Calculated properties

Compound, Space group, Theory, Result
LaY5As6, C2/m, r²SCAN, volume of the conventional unit cell (24 atoms) 613.2 Å³
Ge4STe3, R3m, PBEsol, volume of the unit cell (hexagonal axes) 599.3 Å³; number of atoms in the cell 24
Hf4GaSi, I422, r²SCAN, unit-cell volume 228.9 Å³; number of atoms in the cell 12; volume per atom 19.07 Å³
Ta2W3Ti2, R-3m, EAM (force field), "volume of the unit cell (hexagonal axes, Z = 3) 354.8 Å³"